## AgAl$_{3}$ (space group P6$_{3}$/mmc, hexagonal)
SevenNet-l3i5 (machine-learned potential) results
volume of the unit cell (Z = 2): 145.1 Å³

## KBaSb (space group F-43m, cubic)
CAM-B3LYP results
conventional cell volume (12 atoms): 564.8 Å³

## Mg2LaPt (space group Cmcm)
DFT (PBEsol) results
unit cell volume: 365.3 Å³
number of formula units Z: 4
volume per atom: 22.83 Å³

## Cs$_{2}$BaSnTe$_{4}$ (space group I-42m, tetragonal)
r2SCAN+rVV10 results
volume of the conventional unit cell: 679.8 Å³
number of atoms in the cell: 16
volume per atom: 42.49 Å³

## Nb$_{5}$Hf (space group C2/m, monoclinic)
PET-OMat-S (machine-learned potential) results
cell volume (12 atoms): 226.8 Å³

## zinc-blende ScN (space group F-43m)
DFT (PBEsol) results
volume of the unit cell: 113.9 Å³
number of atoms in the cell: 8

## Al2CO (space group P-6m2)
DFT-LDA results
cell volume: 40.59 Å³
number of formula units Z: 1

## BaZnOS (space group Cmcm)
r2SCAN meta-GGA results
cell volume: 315.8 Å³
number of atoms in the cell: 16
volume per atom: 19.74 Å³

## LaPdGeSi$_{2}$ (space group I4mm, tetragonal)
r2SCAN meta-GGA results
cell volume: 190.8 Å³
number of atoms in the cell: 10

## Co$_{2}$Cu$_{3}$In$_{5}$ (space group P3m1, trigonal)
PET-OMat-S (machine-learned potential) results
unit cell volume: 182.1 Å³
number of atoms in the cell: 10

## Ba8ZnGa2 (space group C2/m)
r2SCAN meta-GGA results
unit cell volume (Z = 2): 965.6 Å³

## NbWSe$_{4}$ (space group Pm, monoclinic)
rVV10 results
volume of the unit cell (Z = 1): 131.8 Å³

## Ba4InGa5Si2 (space group Imm2)
optB88-vdW results
unit-cell volume: 707.5 Å³
number of formula units Z: 2

## PdRuSi (space group P-62m)
DFT (PBE) results
volume of the unit cell: 127.7 Å³
number of atoms in the cell: 9

## BiSbS3 (space group Cm)
PET-OMat-S+D3(BJ) (machine-learned potential) results
volume of the unit cell: 485.5 Å³
number of atoms in the cell: 20

## karelianite (divanadium trioxide)
r2SCAN+rVV10 results
unit-cell volume (hexagonal axes, Z = 6): 299.4 Å³
volume per atom: 9.981 Å³

## LaBiHf2O7 (space group Cc)
r2SCAN meta-GGA results
conventional cell volume: 1271 Å³
number of formula units Z: 8
volume per atom: 14.44 Å³

## RhPt (space group R-3m, rhombohedral)
DFT (PBE) results
unit cell volume (hexagonal axes): 88.98 Å³
number of formula units Z: 3

## Ag$_{3}$TaSe$_{4}$ (space group I-42m, tetragonal)
vdW-DF-cx results
unit cell volume (Z = 2): 377.6 Å³

## InSb$_{3}$Se$_{6}$ (space group P2$_{1}$/m, monoclinic)
r2SCAN+rVV10 results
cell volume: 551.2 Å³
number of formula units Z: 2

## NiPtCuAl5 (space group P4mm)
PET-OMat-S (machine-learned potential) results
cell volume V (Z = 1): 113.3 Å³

## Mg$_{2}$Zn$_{5}$O$_{7}$ (space group R3m, rhombohedral)
DFT (PBEsol) results
volume of the unit cell (hexagonal axes, Z = 3): 498.2 Å³

## CsLaO$_{2}$ (space group R-3m, rhombohedral)
MACE-MPA-0 (machine-learned potential) results
unit cell volume (hexagonal axes): 261.3 Å³
number of formula units Z: 3

## NaCd$_{2}$InSe$_{4}$ (space group I-42m, tetragonal)
DFT-LDA results
unit-cell volume (Z = 2): 450.5 Å³

## Cs$_{2}$MgH$_{4}$ (space group I4/mmm, tetragonal)
r2SCAN meta-GGA results
conventional cell volume: 273.7 Å³
number of atoms in the cell: 14
volume per atom: 19.55 Å³

## Rb2Al2Se3S (space group P1)
DFT (PBEsol) results
volume of the conventional unit cell: 240.6 Å³
number of atoms in the cell: 8

## Sn$_{2}$Mn$_{2}$S$_{3}$Te (space group Pm, monoclinic)
MACE-MPA-0 (machine-learned potential) results
unit cell volume (8 atoms): 216.2 Å³

## Na2MgTiTe4 (space group P2/m)
HISS results
cell volume V (Z = 1): 222.6 Å³

## Ca$_{4}$PCl$_{5}$ (space group C2/m, monoclinic)
r2SCAN meta-GGA results
unit cell volume: 550.0 Å³
number of atoms in the cell: 20

## Sc3Zr2N3O4 (space group Immm)
DFT (PBEsol) results
unit cell volume (Z = 2): 312.2 Å³

## ZrNbGe$_{2}$Sb$_{2}$ (space group P4mm, tetragonal)
PET-OMat-S (machine-learned potential) results
unit cell volume (Z = 1): 122.4 Å³

## CaMgZn$_{2}$Se$_{4}$ (space group P1, triclinic)
DFT (PBEsol) results
conventional cell volume: 418.5 Å³
number of atoms in the cell: 16